Computed values

[r²SCAN] Au2RuLa8 (C2/m, #12): energy above the convex hull = 53 meV per atom, atomization energy per atom = 4.46 eV per atom, total density of states (TDOS) at EF = 0.97 per eV per atom, bare Sommerfeld coefficient = 25.1 mJ/(mol K²), ρ = 7.77 g/cm^3, E_form (SOC) = -0.414 eV per atom
[r²SCAN] IrMnCrTi (F-43m, #216): energy above the convex hull = 0.0 meV per atom, atomization energy per atom = 5.15 eV per atom, total density of states (TDOS) at EF = 0.03 per eV per atom, bare Sommerfeld coefficient = 0.28 mJ/(mol K²), ρ = 10.08 g/cm^3, E_form (SOC) = -0.512 eV per atom